We ran r²SCAN+U on CoFeV4O12 [#1] and found that its closest V–O contact distance is 1.64 Å, its closest Co–O contact distance is 2.03 Å and its closest Fe–O contact distance is 2.04 Å. We ran r²SCAN on Y4PtSe3 [#139] and found that its ⟨q_Bader⟩(Y) is 1.76 e, its ⟨q_Bader⟩(Pt) is -2.37 e and its ⟨q_Bader⟩(Se) is -1.56 e. We ran HSE06+BSE on RbCsO [#216] and found that its median of the energy distribution of optical transitions is 5.641 eV. When Ag on Cd's site in Ag3BiCd2O6 [C2/m] is calculated with r²SCAN with HSE06 band edges, the charge-state transition level (+1/0) referenced to the VBM is 0.59 eV and the charge-state transition level (+1/0) under the CBM is 0.16 eV.